Computed values

Within HSE, Rh2SnPb3 (space group Fmm2) is found to have a cell volume V (Z = 4) of 508.8 Å³.